DFT results

HSE06+SOC predicts that holes in Ba3MgSi2O8 [P-3] (remark: The holes are so heavy that they may hop rather than move in bands, which the calculation assumes) has an absolute Seebeck coefficient S(T = 900 K) at doping level N = 1e+18 cm⁻³ of 834 uV/K, an absolute Seebeck coefficient S(T = 900 K) at doping level N = 1e+19 cm⁻³ of 636 uV/K, an absolute Seebeck coefficient S(T = 900 K) at doping level N = 1e+20 cm⁻³ of 437 uV/K and an absolute Seebeck coefficient S(T = 900 K) at doping level N = 1e+21 cm⁻³ of 242 uV/K.
r2SCAN+SOC gives HfNb5Pd2 [#71] a DOS within ~0.2 eV of EF of 1.008 states/eV per atom.
DFT-r2SCAN predicts that the (101) SrCo2As2 surface [#139] (terminated by As over Co) has a local magnetic moment of the topmost Co atoms of 1.55 μB.
r2SCAN+rVV10 predicts that Ba2AuSb3 [#69] has an interband ε2 at 3 eV of 10 and an interband ε2 at 5 eV of 5.9.
DFT-r2SCAN gives Li2Ti2CoIrSi2 [#115] a bulk modulus B0 of 172 GPa.
MACE-MPA-0 (machine-learned potential) predicts that Zr6PdSb [#200] has a lowest zone-center optical phonon frequency (negative if imaginary) of 75.95 cm-1.
DFT-r2SCAN gives SrCoAgGe [#129] a ΔHf of -0.3 eV atom⁻¹.
DFT-r2SCAN gives the interface between NbAu2 and AlGaAs2 (110) an interfacial energy of 1.15 J/m^2.
DFT-r2SCAN predicts that BaGeSi3O9 [#188] (temp. 600 K) has a third-order force as a percentage of the second-order force for classical thermal displacements of 18, a percentage share of four-phonon interactions in the scattering of heat-conducting phonons of 13 and a tunnelling contribution as a percentage of thermal conductivity of 29.
HSE06+SOC predicts that ordered AgInTe0.5S1.5 [#5] has a thermopower of the undoped material at 900 K assuming DOS-proportional scattering of -714 uV/K.
DFT-r2SCAN predicts that Nb2WMo2 [#63] has a reflectivity at 450 nm of 58 %, a reflectivity at 550 nm of 57 %, a reflectivity at 633 nm of 61 % and a reflectivity at 650 nm of 62 %.
DFT-HSE06 gives Au2GeSe3 [#36] a calculated minimum direct energy gap of 1.773 eV.